Computed values

Mg₄HgPbSe₄Te₂ [Cm, no. 8] | LDA | volume of the unit cell: 719.9 Å³ | number of formula units Z: 2
PbSnSTe [P4/mmm, no. 123] | revTPSS | volume of the unit cell: 118.5 Å³ | number of atoms in the cell: 4
Sr₃Ga₃Si₂TaO₁₄ [P321, no. 150] | SevenNet-l3i5+D3(BJ) (machine-learned potential) | volume of the unit cell: 306.7 Å³ | number of atoms in the cell: 23
Nb₂ZnCl₆ [C2/m, no. 12] | HSE06+D3(BJ) | volume of the unit cell (18 atoms): 355.1 Å³
Rh2CoPtAl4 [R-3m] | MACE-MPA-0 (machine-learned potential) | volume of the unit cell (hexagonal axes): 320.8 Å³ | number of atoms in the cell: 24
Sn₂GeSiO₈ [P3m1, no. 156] | PBEsol | volume of the unit cell: 278.4 Å³ | number of formula units Z: 1
Sc₄HfAl₂ [R3̄m, no. 166] | r²SCAN | volume of the unit cell (hexagonal axes, 21 atoms): 449.6 Å³
YScMg₄ [Immm, no. 71] | r²SCAN | volume of the unit cell (Z = 2): 298.7 Å³ | volume per atom: 24.89 Å³
In₂Au₄SbAs [I4/mmm, no. 139] | PET-OMat-S (machine-learned potential) | volume of the unit cell (16 atoms): 366.6 Å³
TiAu₂Cd [Fm3̄m, no. 225] | PET-OMat-S (machine-learned potential) | volume of the unit cell (Z = 4): 289.5 Å³ | volume per atom: 18.10 Å³
ScPo [P6₃/mmc, no. 194] | r²SCAN | volume of the unit cell (Z = 2): 112.4 Å³
PtSbAs [P2₁3, no. 198] | r²SCAN | volume of the unit cell: 245.2 Å³ | number of formula units Z: 4
Gd₂PdO₄ [I4/mmm, no. 139] | r2SCAN+rVV10 | volume of the unit cell: 184.5 Å³ | number of atoms in the cell: 14 | volume per atom: 13.18 Å³
Li2In5 [P4/mmm] | r²SCAN | volume of the unit cell (Z = 1): 161.1 Å³
α-Sr₂VO₄ | HSE06 | volume of the unit cell: 183.1 Å³ | number of formula units Z: 2 | volume per atom: 13.08 Å³
WMo [Cmm2, no. 35] | EAM (force field) | volume of the unit cell: 253.0 Å³ | number of atoms in the cell: 16
Na2LaSbTe4 [P2/m] | HSE06 | volume of the unit cell: 266.1 Å³ | number of formula units Z: 1
CsTaTe₃ [P6₃mc, no. 186] | r²SCAN | volume of the unit cell: 373.9 Å³ | number of atoms in the cell: 10 | volume per atom: 37.39 Å³
NbW₄Mo₅ [P4/mmm, no. 123] | r²SCAN | volume of the unit cell: 159.8 Å³ | number of formula units Z: 1 | volume per atom: 15.98 Å³
SrSi₄O₉ [C2, no. 5] | HSE06 | volume of the unit cell: 811.4 Å³ | number of formula units Z: 4
Li₈Nb₂O₉ [P1̄, no. 2] | r²SCAN | volume of the unit cell (76 atoms): 719.0 Å³
GaAlNAs [P6̄m2, no. 187] | PBE | volume of the unit cell (4 atoms): 68.75 Å³
MgGa₂SiSb₄ [I4̄2m, no. 121] | r2SCAN+D3(BJ)-ATM | volume of the unit cell (16 atoms): 467.0 Å³
GaAlS₃ [R3c, no. 161] | MS-PBEl | volume of the unit cell (hexagonal axes): 536.5 Å³ | number of formula units Z: 6
NaFe₂O₃ [C2, no. 5] | r2SCAN+U | volume of the unit cell (24 atoms): 253.7 Å³
Ba₂Ta₂O₇ [Imma, no. 74] | r²SCAN | volume of the unit cell: 652.1 Å³ | number of formula units Z: 4
Sr₂Ca₂Ru₄SiGe₃ [I4mm, no. 107] | vdW-DF3-opt2 | volume of the unit cell: 512.0 Å³ | number of atoms in the cell: 24 | volume per atom: 21.33 Å³
Ni4P2SbAsS4 [P1] | SevenNet-l3i5 (machine-learned potential) | volume of the unit cell: 183.3 Å³ | number of atoms in the cell: 12
Tl₂SiTe₄ [Pnma, no. 62] | r2SCAN+rVV10 | volume of the unit cell (28 atoms): 932.4 Å³
2H-MoTe2 [P63/mmc] | r2SCAN+rVV10 | volume of the unit cell: 154.1 Å³ | number of atoms in the cell: 6
Li₂MgCdSb₂ [P4̄m2, no. 115] | PET-MAD-S 1.6 (machine-learned potential) | volume of the unit cell: 147.4 Å³ | number of atoms in the cell: 6
Sc₃TiMnP₅ [P6₃mc, no. 186] | r2SCAN+rVV10 | volume of the unit cell (Z = 2): 345.2 Å³